PrP₂ (praseodymium diphosphide) (space group P2₁/c, No. 14); r2SCAN; interband part of Im ε(ω) at a photon energy of 0.5 eV: 0.00; interband part of Im ε(ω) at a photon energy of 0.75 eV: 0.02; interband part of Im ε(ω) at a photon energy of 1 eV: 0.72; interband part of Im ε(ω) at a photon energy of 1.25 eV: 4.7; interband part of Im ε(ω) at a photon energy of 1.5 eV: 8.9; interband part of Im ε(ω) at a photon energy of 2 eV: 12
LiMoF₆ (space group C2/m, No. 12); r²SCAN+U; distance to the convex hull: 0.0 meV per atom; mass density: 3.32 g/cm^3
Sr₂CdBiAs (space group Cmc2₁, No. 36); r²SCAN+rVV10 shifted to the HSE06 gap; refractive index n along [100] at λ = 589 nm: 4.04; refractive index along the b axis at 589 nm: 4.13; refractive index for 589 nm light polarised parallel to the c-axis: 3.77
YTi₂Pt₂In₃ (space group Amm2, No. 38); r2SCAN; Y-site V_zz: -7.31 ×10²¹ V/m²; yttrium electric field gradient (EFG) asymmetry parameter: 0.89; Ti-site V_zz: 2.77 ×10²¹ V/m²; titanium electric field gradient (EFG) asymmetry parameter: 0.56; abs(C_Q) for Ti: 16.5 MHz; highest Ti NQR frequency: 3.43 MHz
HfTi₂GeO₈ (space group Imm2, No. 44); PBEsol; softest optical mode frequency at q = 0 (negative if unstable): -126.4 cm^-1
Ca4PNSe (space group Cmcm), electrons; HSE06 with spin–orbit coupling; 900 K Seebeck coefficient when doped to 1e+18 carriers per cubic centimeter: -533 μV K⁻¹; 900 K Seebeck coefficient when doped to 1e+19 carriers per cubic centimeter: -337 μV K⁻¹; 900 K Seebeck coefficient when doped to 1e+20 carriers per cubic centimeter: -156 μV K⁻¹
Fe2GaAl (space group P4/mmm); r2SCAN; mean atomic volume: 13 Å3/atom
BaAuPb₃ (space group I4mm, No. 107); HSE06; E_f: -0.4 eV atom⁻¹
WTiC₂ (space group P-6, No. 174); PET-OMat-S (machine-learned potential); VRH shear modulus G: 108.5 GPa; modulus of elasticity (Hill average): 285.6 GPa; stiffness matrix element C11: 363.7 GPa; stiffness matrix element C12: 222.6 GPa; stiffness matrix element C13: 138.7 GPa; stiffness matrix element C33: 615.9 GPa
Sr₆N₃I₂Br (space group P-3m1, No. 164); DD-RSH-CAM with spin-orbit coupling; calculated lowest direct band-to-band transition energy minus band gap in DD-RSH-CAM: 0.17 eV
Au4Zn (space group I4/m); r2SCAN; shortest Au–Zn bond length: 2.84 Å
Ca₂Fe(PO₄)₂·4H₂O(100) surface (space group P-1, No. 2), terminated by O over H, from the bulk band edges; r²SCAN+U; E_vac − E_CBM: 1.5 eV
Li₂CdSnBr₆ (space group R3, No. 146); r²SCAN+rVV10; distance to the convex hull: 40 meV per atom; energy of cohesion: 2.91 eV atom⁻¹; mass density: 4.47 g/cm^3; formation enthalpy with spin-orbit coupling: -1.213 eV atom⁻¹
SrAuAs (space group P-6m2); HISS; electronic DOS in a window of about ±0.2 eV centered on the Fermi energy: 0.022 states/eV per atom
rutile IrO₂(100) on a tetragonal CdZnTe₂(112) [zincblende (110)] substrate, fit 3; r²SCAN+rVV10; minimum interfacial distance: 1.94 Å; interfacial dipole energy: 1.15 eV
wurtzite aluminum nitride, Al-vacancy-assisted migration of Al-site La, 3- charge state; RPA+ on HSE06's orbitals (remark: this method missed its lab check); diffusion barrier in the (0 0 1) plane: 3.24 eV